Task: estimate the PET-OMat-S+D3(BJ) (machine-learned potential) result for C$_{6}$H$_{3}$Cl$_{3}$ (C2/c, monoclinic).
Answer: volume of the unit cell (Z = 4) 697.0 Å³ and volume per atom 14.52 Å³

Task: estimate the rev-vdW-DF2 result for AuAlS2 (R-3m).
Answer: volume of the conventional unit cell (hexagonal axes) 233.9 Å³, number of atoms in the cell 12 and volume per atom 19.49 Å³

Task: estimate the r²SCAN+rVV10 result for Hf$_{5}$SSe$_{4}$Te$_{5}$ (P3m1, trigonal).
Answer: conventional cell volume 413.8 Å³ and number of atoms in the cell 15

Task: estimate the PBE result for GaP.
Answer: unit cell volume (Z = 4) 167.0 Å³

Q: What does MACE-MPA-0 (machine-learned potential) give for TaNbS$_{5}$ (I4mm, tetragonal)?
A: The unit cell volume (Z = 2) is 490.8 Å³.

Q: What does SevenNet-0 (machine-learned potential) give for BaSrBiF$_{2}$ (I4mm, tetragonal)?
A: The unit cell volume is 266.8 Å³ and the number of formula units Z is 2.

Task: estimate the SevenNet-0 (machine-learned potential) result for MgCd$_{2}$Zn$_{3}$O$_{6}$ (R3, rhombohedral).
Answer: unit cell volume (hexagonal axes) 497.6 Å³ and number of atoms in the cell 36

Task: estimate the r2SCAN result for LaIrGa$_{3}$ (I4mm, tetragonal).
Answer: conventional cell volume (Z = 2) 198.7 Å³

Q: What does r2SCAN give for Fe$_{13}$Pt$_{3}$ (Pm$\bar{3}$m, cubic)?
A: The unit cell volume is 202.7 Å³ and the number of formula units Z is 1.

Q: What does r2SCAN give for UO$_{3}$ (C2/m, monoclinic)?
A: The volume of the conventional unit cell (40 atoms) is 662.4 Å³ and the volume per atom is 16.56 Å³.

Q: What does N12 give for In$_{4}$PbS$_{3}$ (I4/mmm, tetragonal)?
A: The unit cell volume is 383.6 Å³ and the number of formula units Z is 2.

Task: estimate the EAM (force field) result for FeCo$_{9}$ (P$\bar{6}$m2, hexagonal).
Answer: unit-cell volume (10 atoms) 111.5 Å³ and volume per atom 11.15 Å³

Q: What does HISS+SOC give for IrSnTe (P2$_{1}$/c, monoclinic)?
A: The conventional cell volume (Z = 4) is 264.4 Å³.

Task: estimate the HSE12s result for ZrVRu2 (P4/mmm).
Answer: cell volume 62.24 Å³ and number of atoms in the cell 4

Q: What does r2SCAN give for KBa$_{2}$Te$_{2}$ (P4/nmm, tetragonal)?
A: The conventional cell volume (Z = 2) is 514.2 Å³.

Q: What does r²SCAN+rVV10 give for RaBe$_{2}$Cl$_{6}$ (C2, monoclinic)?
A: The unit cell volume is 414.7 Å³ and the number of formula units Z is 2.